First-principles data

[r²SCAN] ScZr2NbO (P4/mmm): colour CIELAB (L*) = 81, colour CIELAB (a*) = -2, colour CIELAB (b*) = 5, colour CIELAB (C*) = 6
[r²SCAN] Mg3Zn3Ga (C2/m): unscreened plasma energy of free electrons = 6.04 eV, least unscreened plasma energy over polarisations = 4.69 eV, lowest plasmon = 12.22 eV, plasmonic quality −ε1/ε2 at 633 nm = 0.68, sunlight absorbed by an opaque piece = 22 %, daylight through a 10 nm film = 11 %